DFT results

| Crystal | Space group | System | Method | Remark | Result |
|---|---|---|---|---|---|
| SnHgZn2S4 | I-42m | -3% biaxial strain in the (001) plane, other dimensions held | PET-MAD-S 1.6 (machine-learned potential) | - | energy relative to the unstrained cell 16.14 meV/atom; mean in-plane stress, positive in tension -3.767 GPa |
| BaCeO2Cl | P4mm | - | hybrid DFT (HSE06) | - | theoretical band gap 2.39 eV |
| NbPtTe5 | Cmcm, no. 63 | - | r2SCAN+rVV10 | - | colour CIELAB (L*) 72; colour CIELAB (a*) -2; colour CIELAB (b*) 1; colour CIELAB (C*) 2 |
| HfCo2Au | P4/mmm, no. 123 | - | DFT (r2SCAN) | - | states at the Fermi level 0.28 per eV per atom |
| amorphous Hf60W40 oxide | - | - | r2SCAN+rVV10 | a learned potential made the glass; the cells have voids | density 7.27 g/cm³ |
| Pr2CuN3 | Immm, no. 71 | - | BEEF-vdW | - | net magnetic moment 0.54 μB per atom |
| Ta2Ni2Pt | P4/mbm, no. 127 | - | DFT (r2SCAN) | - | states at the Fermi level 0.58 per eV per atom |
| YVSn | P4/nmm, no. 129 | - | DFT (r2SCAN) | elastically unstable | density 6.12 g/cm³ |